[r²SCAN] InCu6O8Cl (Fm-3m): electrons per atom (filled shells, Cu 3d) = 9.2, band centre from the Fermi level (filled shells, Cu 3d) = -3.02 eV, electrons per atom (filled shells, In 5s) = 0.6, band centre from the Fermi level (filled shells, In 5s) = -5.65 eV, electrons per atom (filled shells, In 5p) = 0.7, band centre from the Fermi level (filled shells, In 5p) = -4.63 eV
[r²SCAN] HfScSi4 (Amm2): electrons per atom (filled shells, Sc 3d) = 2.1, band centre from the Fermi level (filled shells, Sc 3d) = -2.21 eV, electrons per atom (filled shells, Hf 5d) = 3.4, band centre from the Fermi level (filled shells, Hf 5d) = -2.95 eV, electrons per atom (filled shells, Si 3p) = 2.8, band centre from the Fermi level (filled shells, Si 3p) = -3.65 eV
[r²SCAN] Ra3CaSn2O6 (P-3m1): electrons per atom (filled shells, Sn 5s) = 1.3, band centre from the valence band top (filled shells, Sn 5s) = -4.85 eV, electrons per atom (filled shells, Sn 5p) = 1.6, band centre from the valence band top (filled shells, Sn 5p) = -2.56 eV, electrons per atom (filled shells, O 2p) = 5.3, band centre from the valence band top (filled shells, O 2p) = -2.24 eV
[r²SCAN] CoZr2PTe (P63/mmc): electrons per atom (filled shells, Te 5s) = 1.7, band centre from the Fermi level (filled shells, Te 5s) = -12.28 eV, electrons per atom (filled shells, Te 5p) = 4.5, band centre from the Fermi level (filled shells, Te 5p) = -3.94 eV
[r²SCAN] Au3PdSc4 (Pmmm): electrons per atom (filled shells, Sc 3d) = 1.8, band centre from the Fermi level (filled shells, Sc 3d) = -2.43 eV, electrons per atom (filled shells, Pd 4d) = 9.3, band centre from the Fermi level (filled shells, Pd 4d) = -3.47 eV, electrons per atom (filled shells, Au 5d) = 9.6, band centre from the Fermi level (filled shells, Au 5d) = -5.28 eV
[r²SCAN+rVV10] C21H21OP (R3): electrons per atom (filled shells, O 2p) = 5.0, band centre from the valence band top (filled shells, O 2p) = -2.04 eV
[r²SCAN] Ir2Mg5 (P63/mmc): electrons per atom (filled shells, Ir 5d) = 8.8, band centre from the Fermi level (filled shells, Ir 5d) = -2.16 eV
[r²SCAN+rVV10] Rb3Ce3CrSe8 (R-3m): electrons per atom (filled shells, Rb 4p) = 6.0, band centre from the Fermi level (filled shells, Rb 4p) = -11.27 eV, electrons per atom (filled shells, Ce 5d) = 1.9, electrons per atom (filled shells, Cr 3d) = 4.6